Computed values

Ba2NpO2N2 in I4/mmm, no. 139; HSE06; calculated direct band gap: 1.54 eV
AsP3 in R3m; r2SCAN+rVV10; ab-plane effective electron mass: 0.22 m0; me*[001]: 0.74 m0